DFT results

According to r2SCAN, from the optical spectrum, NbCuGe [Pnma] has a plasma energy of the free electrons of 1.97 eV.

According to r2SCAN, from the optical spectrum, Hf1 N1 Zr1 [P3m1, no. 156] has a plasma energy of the free electrons of 3.92 eV.